PET-MAD-S 1.6 (machine-learned potential) run on orthorhombic BaISe (space group Immm, #71) finished: unit cell volume (12 atoms) = 498.9 Å³
r²SCAN run on monoclinic BeCd2HgMg2Se6 (space group Pm, #6) finished: unit cell volume (12 atoms) = 310.6 Å³
GFN1-xTB (tight binding) run on tetragonal GeN8Si5 (space group I-4, #82) finished: unit cell volume = 298.2 Å³, number of formula units Z = 2
HSE06 run on KCd2InTe4 (space group I-42m) finished: unit cell volume = 628.8 Å³, number of atoms in the cell = 16